First-principles data

r2SCAN meta-GGA gives Ni8GeSi7 in Pm, monoclinic a unit cell volume (16 atoms) of 193.1 Å³.

GGA-PBEsol gives aluminium nitride in P4_2/mnm, tetragonal a unit cell volume of 87.14 Å³ and a number of atoms in the cell of 8.

r2SCAN+U gives MoO(PO4) in Fdd2 a unit cell volume of 1416 Å³, a number of formula units Z of 16 and a volume per atom of 12.64 Å³.

r2SCAN meta-GGA predicts that TaMnSi in P-62m, hexagonal has a unit cell volume (9 atoms) of 126.4 Å³.

PET-MAD-S 1.6 (machine-learned potential) predicts that cubic palladium diselenide has a unit cell volume (12 atoms) of 245.8 Å³.

HSEsol+SOC predicts that LaTiNi2Ge2 in P-3m1, trigonal has a unit cell volume of 100.7 Å³ and a number of formula units Z of 1.

r2SCAN+rVV10 predicts that TlGaAs2 in I-42d has a unit cell volume of 415.8 Å³ and a number of formula units Z of 4.

rVV10 gives Zn2TeCl2 in C2/m, monoclinic a unit cell volume (10 atoms) of 248.4 Å³.

r2SCAN meta-GGA gives Cs2AcLaSe4 in P2/m, monoclinic a unit cell volume of 302.1 Å³ and a number of atoms in the cell of 8.

GGA-PBEsol predicts that ScGaSb2 in C2221 has a unit cell volume of 364.5 Å³ and a number of formula units Z of 4.

HSE06 hybrid DFT gives LaLuTa2N4O2 in Fmm2, orthorhombic a unit cell volume of 500.9 Å³ and a number of formula units Z of 4.

HSE06 hybrid DFT gives CaMgTe2 in Cmcm, orthorhombic a unit cell volume of 513.2 Å³, a number of formula units Z of 4 and a volume per atom of 32.08 Å³.

PET-OMat-S (machine-learned potential) predicts that In3GaScN5 in R3m, rhombohedral has a unit cell volume (hexagonal axes) of 448.9 Å³, a number of atoms in the cell of 30 and a volume per atom of 14.96 Å³.

PET-OMat-S (machine-learned potential) predicts that ZnHg3Te4 in Amm2, orthorhombic has a unit cell volume of 560.5 Å³, a number of atoms in the cell of 16 and a volume per atom of 35.03 Å³.

GGA-PBEsol gives In2SbBi in P2_1/m, monoclinic a unit cell volume (8 atoms) of 227.5 Å³.

HSEsol predicts that CsEr2Cu3S5 in Cmcm, orthorhombic has a unit cell volume of 888.4 Å³, a number of atoms in the cell of 44 and a volume per atom of 20.19 Å³.

GGA-PBEsol predicts that titanium(II) hydride in P4_2/mnm, tetragonal has a unit cell volume of 46.33 Å³, a number of formula units Z of 2 and a volume per atom of 7.721 Å³.

HSE06+D3 predicts that zinc-blende GaSb in F-43m has a unit cell volume of 221.2 Å³, a number of atoms in the cell of 8 and a volume per atom of 27.65 Å³.

PET-OMAD-S (machine-learned potential) gives Ni3In2Se2 in R-3m, rhombohedral a unit cell volume (hexagonal axes) of 348.2 Å³ and a number of atoms in the cell of 21.

PBE+D3 predicts that In4P2AsSb in R3m has a unit cell volume (hexagonal axes) of 701.3 Å³, a number of atoms in the cell of 24 and a volume per atom of 29.22 Å³.

RPBE gives Cs3Rb5O4 in R3m, rhombohedral a unit cell volume (hexagonal axes) of 1421 Å³ and a number of atoms in the cell of 36.

r2SCAN+U gives MnAlBO5 in Pnnm, orthorhombic a unit cell volume of 308.2 Å³, a number of atoms in the cell of 32 and a volume per atom of 9.630 Å³.

DFT-LDA predicts that MnRuRhGe in F-43m, cubic has a unit cell volume of 207.3 Å³ and a number of formula units Z of 4.

GGA-PBEsol predicts that tantalum digermanide in Fddd, orthorhombic has a unit cell volume (Z = 8) of 382.7 Å³ and a volume per atom of 15.95 Å³.